compound	symmetry	functional	formation energy from the elements [eV/atom]
Na$_3$Ac$_2$PuSe$_6$	C2/m	r2SCAN+rVV10	-1.91